{"compound": "Cs₂SnSe₃", "space_group": "C2/m", "method": "PBE", "density [g/cm³]": 4.00, "energy above competing phases [meV/atom]": -39, "cohesive energy [eV/atom]": 3.03}